Calculated properties

- TlInTe (Cmc21): DFT-PBEsol unit cell volume 388.9 Å³, number of atoms in the cell 12, volume per atom 32.41 Å³
- PdPtRhTa (I-4m2, no. 119): DFT (r2SCAN) volume of the conventional unit cell (Z = 2) 120.8 Å³
- La2Pt3GaGe4 (P-4m2): DFT (r2SCAN) unit-cell volume 196.3 Å³, number of formula units Z 1
- As4Pt2SrY3 (R3m, no. 160): DFT (r2SCAN) unit cell volume (hexagonal axes) 700.5 Å³, number of formula units Z 3
- Cd3Hg3S4Se2 (P3m1): Stillinger-Weber (force field) volume of the unit cell (Z = 1) 311.1 Å³
- Cd6S5Se (P3m1, no. 156): DFT-PBE conventional cell volume (12 atoms) 321.9 Å³
- LuBiO3 (R3c): DFT (r2SCAN) volume of the unit cell (hexagonal axes, 30 atoms) 458.1 Å³, volume per atom 15.27 Å³
- Nb3SeTe8 (C2/m, no. 12): HSE06+D3(BJ) volume of the conventional unit cell 604.2 Å³, number of formula units Z 2
- alpha-carbon monoxide: rev-vdW-DF2 unit cell volume 168.4 Å³, number of formula units Z 4
- CuCd(SeO3)2 (P21/c): DFT (r2SCAN) volume of the conventional unit cell 572.0 Å³, number of atoms in the cell 40
- LaYRhIr (F-43m): DFT (r2SCAN) cell volume V 343.5 Å³, number of formula units Z 4
- BiCl8Nb (P2, no. 3): MACE-MPA-0+D3(BJ) (machine-learned potential) cell volume V 288.4 Å³, number of atoms in the cell 10